At the PET-OMat-S (machine-learned potential) level, MgBe₂SeS₂ (Cc, no. 9) shows a conventional cell volume of 433.2 Å³, a number of atoms in the cell of 24 and a volume per atom of 18.05 Å³. According to PET-OMat-S+D3(BJ) (machine-learned potential), LaYO₃ (R3̄, no. 148) has a volume of the conventional unit cell (hexagonal axes) of 477.1 Å³ and a number of atoms in the cell of 30. According to r²SCAN+rVV10, Cu₂Ge₂STe₃ (R3m, no. 160) has a conventional cell volume (hexagonal axes) of 506.3 Å³ and a number of formula units Z of 3. According to HSE06, VCu₃ (Pm3̄m, no. 221) has a volume of the conventional unit cell of 53.16 Å³ and a number of formula units Z of 1. According to PET-MAD-S 1.6 (machine-learned potential), KTlPb2Cl6 (R3) has a cell volume V (hexagonal axes, Z = 3) of 1007 Å³. According to r²SCAN+U, CaV₄O₆ (P2₁/m, no. 11) has a cell volume (22 atoms) of 230.3 Å³. At the r2SCAN level, Hf₄CO₂N (P4/mmm, no. 123) shows a conventional cell volume of 186.8 Å³, a number of formula units Z of 2 and a volume per atom of 11.68 Å³. At the r2SCAN level, K3Li3Bi2 (P-6m2) shows a unit cell volume of 274.6 Å³ and a number of formula units Z of 1. According to PBEsol, NaAlSnPbO6 (R3) has a unit-cell volume (hexagonal axes, Z = 3) of 355.6 Å³ and a volume per atom of 11.85 Å³. According to PET-MAD-S 1.6 (machine-learned potential), TaRhP (Pnma) has a unit cell volume (12 atoms) of 170.2 Å³. At the r²SCAN+U level, KCuMn₂O₆ (C2/m, no. 12) shows a volume of the conventional unit cell of 274.4 Å³ and a number of formula units Z of 2. At the PET-MAD-S 1.6 (machine-learned potential) level, Sr₂CN₂F₂ (P3̄m1, no. 164) shows a unit cell volume (7 atoms) of 118.0 Å³ and a volume per atom of 16.86 Å³. According to PBE, LaNbO4 (P-4m2) has a unit-cell volume of 76.99 Å³ and a number of formula units Z of 1. At the PBEsol level, YScAl₂O₆ (I4̄2m, no. 121) shows a volume of the unit cell of 192.9 Å³ and a number of atoms in the cell of 20. According to r2SCAN, PbZr₂SnSe₆ (R3̄, no. 148) has a unit-cell volume (hexagonal axes) of 921.9 Å³ and a number of formula units Z of 3. At the MS-B86bl level, ScInAlN3 (P3m1) shows a volume of the conventional unit cell of 65.80 Å³, a number of formula units Z of 1 and a volume per atom of 10.97 Å³. At the HSE06 level, Cu₂GaS₃ (Cm, no. 8) shows a unit cell volume of 222.3 Å³, a number of atoms in the cell of 12 and a volume per atom of 18.52 Å³. According to PET-OMat-S (machine-learned potential), BaZnCu (P6̄m2, no. 187) has a volume of the conventional unit cell (Z = 1) of 80.95 Å³. According to rigid-ion Morse (force field), SnSi₃O₈ (C2, no. 5) has a unit-cell volume of 354.5 Å³ and a number of formula units Z of 2. According to MACE-MPA-0 (machine-learned potential), Hf₂Ge (I4/mcm, no. 140) has a unit cell volume (12 atoms) of 232.3 Å³. At the LDA level, Pt2CuAl (Pmmm) shows a conventional cell volume (Z = 1) of 53.05 Å³. According to r2SCAN, Ba₆Sr₃Pd (R3̄m, no. 166) has a unit cell volume (hexagonal axes, 60 atoms) of 3492 Å³ and a volume per atom of 58.20 Å³. At the BLYP level, Zn₂In₂Se₃S (P4/mmm, no. 123) shows a volume of the unit cell (8 atoms) of 188.0 Å³. According to LAK, Pd₈In₃Sn (P6̄m2, no. 187) has a cell volume (Z = 1) of 216.3 Å³. According to PET-MAD-S 1.6 (machine-learned potential), Li₂PdPt₂SN₈ (C2/m, no. 12) has a cell volume of 299.5 Å³ and a number of atoms in the cell of 28. At the r2SCAN level, Ca₂CuAu₂ (Immm, no. 71) shows a cell volume V (10 atoms) of 221.7 Å³ and a volume per atom of 22.17 Å³. At the r2SCAN level, NbPd₂Cu (P4/mmm, no. 123) shows a unit cell volume (Z = 1) of 59.71 Å³. According to r2SCAN, LiCu₃ZrTe₄ (P4̄3m, no. 215) has a unit cell volume of 236.0 Å³ and a number of formula units Z of 1. According to PBE, NaBa₂Cu₃S₅ (C2/m, no. 12) has a unit cell volume (44 atoms) of 953.9 Å³. According to PBE, rocksalt InN has a unit cell volume of 103.7 Å³, a number of atoms in the cell of 8 and a volume per atom of 12.96 Å³. At the r2SCAN level, Sc₄CoSb (C2/c, no. 15) shows a unit cell volume (Z = 4) of 523.0 Å³ and a volume per atom of 21.79 Å³. According to r²SCAN+rVV10, Nb₈Fe (Fmmm, no. 69) has a cell volume V (36 atoms) of 610.3 Å³.